First-principles data

At the r2SCAN shifted to the HSE06 gap level, Nb2Ir2GaBi (I-42d) shows an ordinary refractive index at 589 nm of 6.24 and a refractive index at 589 nm for light polarized along c of 6.09.
According to r2SCAN+rVV10 shifted to the HSE06 gap, K2Ag2SnSe4 (P2/c) has an index of refraction for b-polarized light (589 nm) of 2.59, a refractive index at 589 nm for light polarized along c of 2.77 and a RI (589 nm, ⊥ bc plane) of 2.92.
According to r2SCAN shifted to the HSE06 gap, Al2(CN2)3 (R-3c) has an ordinary refractive index at 589 nm of 1.71 and a refractive index at 589 nm for light polarized along c of 2.50.
According to r2SCAN shifted to the HSE06 gap, BaClF$_4$Tl (C2/m) has an index of refraction for b-polarized light (589 nm) of 1.51, a n (λ = 589 nm, E at 19° to a) of 1.53 and a n at 589 nm along the indicatrix axis 37° from the crystallographic c axis of 1.65.
According to r2SCAN+rVV10 shifted to the HSE06 gap, Rb$_5$Te$_3$ (I4/m) has an ordinary refractive index at 589 nm of 2.09 and a refractive index at 589 nm for light polarized along c of 2.35.
According to DFT-r2SCAN, CrIr$_6$Ta (P4/mmm) (remark: doubtful) has a real refractive index (589 nm) of 4.763.
At the r2SCAN+rVV10 shifted to the HSE06 gap level, ordered RbYTe$_{1.5}$Se$_{0.5}$ (P3m1) shows an ordinary refractive index at 589 nm of 2.74 and a refractive index at 589 nm for light polarized along c of 2.52.
At the r2SCAN+rVV10 shifted to the HSE06 gap level, SrNi(CN)4·5H2O (C2/m) shows a n(589 nm) nearly ⊥ ab of 1.57, an index of refraction for b-polarized light (589 nm) of 1.72 and a n (λ = 589 nm, E at 6° to a) of 1.73.
According to r2SCAN+rVV10 shifted to the HSE06 gap, Cl$_3$Cs$_2$O$_3$Re (Pnma) has a n$_a$(589 nm) of 1.81, an index of refraction for b-polarized light (589 nm) of 1.97 and a refractive index at 589 nm for light polarized along c of 1.96.
According to r2SCAN+rVV10 shifted to the HSE06 gap, Cl$_6$Li$_2$PbSr (R3) has an ordinary refractive index at 589 nm of 1.90 and a refractive index at 589 nm for light polarized along c of 1.87.
According to r2SCAN shifted to the HSE06 gap, Cl$_2$F$_4$PtRb$_2$ (I4/mmm) has an ordinary refractive index at 589 nm of 1.66 and a refractive index at 589 nm for light polarized along c of 1.91.
According to r2SCAN shifted to the HSE06 gap with spin–orbit coupling, Rb3Al2Bi3 (Cmcm) has a n$_a$(589 nm) of 3.40, an index of refraction for b-polarized light (589 nm) of 3.13 and a refractive index at 589 nm for light polarized along c of 3.37.
According to r2SCAN+rVV10 shifted to the HSE06 gap, Br$_2$CdO$_2$Pb$_2$ (C2/m) has a n at 589 nm along the indicatrix axis 55° from the crystallographic c axis of 2.27, an index of refraction for b-polarized light (589 nm) of 2.34 and a n (λ = 589 nm, E at 21° to a) of 2.35.
At the r2SCAN+U+rVV10 shifted to the HSE06 gap level, Rb3TiBr6 (P21/c) shows a n (λ = 589 nm, E at 11° to a) of 1.78, an index of refraction for b-polarized light (589 nm) of 1.79 and a n at 589 nm along the indicatrix axis 23° from the crystallographic c axis of 1.80.
According to r2SCAN+U shifted to the HSE06 gap, Ag$_2$F$_6$Mn (P$\bar{3}$) has an ordinary refractive index at 589 nm of 2.06 and a refractive index at 589 nm for light polarized along c of 2.09.
According to r2SCAN shifted to the HSE06 gap, ordered Ba$_{1.5}$Ca$_{0.5}$PbO$_3$ (P$\bar{3}$m1) has an ordinary refractive index at 589 nm of 2.20 and a refractive index at 589 nm for light polarized along c of 2.19.